Computed values

Cu1 Mo1 Ti1 [P4/nmm] was studied in EAM (force field), where its cell volume V (6 atoms) equals 91.03 Å³.

Hf1 S2 Se2 Ta1 [C2/m] was studied in r2SCAN+rVV10+SOC, where its volume of the unit cell equals 268.0 Å³ and its number of atoms in the cell equals 12.